We ran r2SCAN meta-GGA on MnFe5Pd2 (Pmmm) and found that its cell volume V (8 atoms) is 105.8 Å³ and its volume per atom is 13.23 Å³. We ran SevenNet-0 (machine-learned potential) on rock-salt MgSe (Fm-3m) and found that its volume of the unit cell is 167.5 Å³, its number of formula units Z is 4 and its volume per atom is 20.94 Å³.